First-principles data

Crystal  Symmetry  Method  Electron density-of-states effective mass [mₑ]  Electron effective density of states (Nc) at 300 K [cm⁻³]  ΔE to next CB [eV]  Effective mass of a hole (m*_h) [mₑ]  Hole DOS mass m_dh [mₑ]  Effective DOS N_v (T = 300 K) [cm⁻³]
triclinic C17H12BrNO  P-1  r²SCAN+rVV10  5.7  3.5e+20  0.00  4.3  3.6  1.7e+20
rhombohedral ordered SrTe0.5Se0.5  R3m  r²SCAN+rVV10  1.3  3.7e+19  1.56  1.1  1.8  6.1e+19